Calculated properties

Task: estimate the r2SCAN+rVV10 result for B₇₁N₂₉ glass (at.%, mass density 2.458 g cm⁻³) (remark: a learned potential made the glass).
Answer: pressure 1.3 GPa

Q: What does r2SCAN+rVV10 give for amorphous C58B42 at 1.859 g/cm³ (remark: a learned potential made the glass)?
A: The pressure is -4.8 GPa.